DFT results

1. amorphous Si17As11Te72: r2SCAN+D3 (remark: a learned potential made the glass) energy of formation 0.062 eV per atom
2. amorphous Ge35Sb12S53: r2SCAN+D3 (remark: a learned potential made the glass) energy of formation -0.191 eV per atom
3. amorphous 61.1SiO2·19.7Ta2O5·7.6Al2O3·11.5TiO2: r²SCAN (remark: a learned potential made the glass) energy of formation -2.956 eV per atom
4. amorphous (SiO2)0.876(Al2O3)0.096(Ta2O5)0.028: r²SCAN (remark: a learned potential made the glass) energy of formation -2.941 eV per atom
5. amorphous Al0.55Si0.45O1.089N0.424: r²SCAN (remark: a learned potential made the glass) energy of formation -2.436 eV per atom